When Th3B2N3 (Cmmm) is calculated with DFT (r2SCAN), the cell volume is 231.8 Å³ and the number of formula units Z is 2.

When orthorhombic BiSbSe3 (Pnma, orthorhombic) is calculated with DFT (LDA), the cell volume is 532.4 Å³, the number of atoms in the cell is 20 and the volume per atom is 26.62 Å³.

When orthorhombic AlCo5MoNb (Amm2, orthorhombic) is calculated with DFT (PBEsol), the cell volume (Z = 2) is 189.0 Å³.

When orthorhombic AlGaRh2Ta2 (Amm2, orthorhombic) is calculated with SevenNet-l3i5 (machine-learned potential), the cell volume is 189.0 Å³ and the number of formula units Z is 2.